Within r2SCAN+rVV10, Na2CdOF2 (P4/nmm) is found to have a shear modulus of 42 GPa and a Young's modulus E of 108 GPa.
WFe<sub>4</sub>Ru (F-43m, cubic) was studied in DFT (r2SCAN), where its shear modulus equals 93.7 GPa, its Young's modulus E equals 245 GPa, its Poisson's ratio (μ) equals 0.31, its ρ equals 11.2 g/cc, its hydrostatic bulk modulus equals 211 GPa and its Ranganathan–Ostoja-Starzewski anisotropy index equals 0.28.
Measurements on Y (P63/mmc) find a shear modulus of 25.8 GPa (hcp) and a Young's modulus of 66.3 GPa (derived from other measured elastic data). α-yttrium was studied in DFT (r2SCAN), where its shear modulus equals 28 GPa and its Young's modulus E equals 69 GPa.
Mg<sub>2</sub>GaPN<sub>4</sub> (Pc, monoclinic) was studied in DFT (r2SCAN), where its shear modulus equals 98 GPa and its Young's modulus E equals 246 GPa.